Formula & Space group & Functional & Result \\
\hline
FeAl₂Ge & P2/m & r2SCAN & unit cell volume 1230 Å³; number of formula units Z 20 \\
Ag₂NiTeO₅ & P1̄ & r2SCAN+U & unit cell volume (18 atoms) 244.6 Å³ \\
Sc₃Ti₄Ge₂N₁₀ & P3̄m1 & r2SCAN & unit cell volume (Z = 1) 204.2 Å³ \\
Sc3As2 & Pnma & r2SCAN & unit cell volume (20 atoms) 411.4 Å³ \\